Computed values

Calculations on PdNiAu₆ in #139 with DFT (r2SCAN) yield a unit-cell volume (Z = 2) of 261.3 Å³.

With DFT (r2SCAN), we obtain for Ca₂NiIrSb₂ in #72 a unit cell volume of 535.7 Å³, a number of formula units Z of 4 and a volume per atom of 22.32 Å³.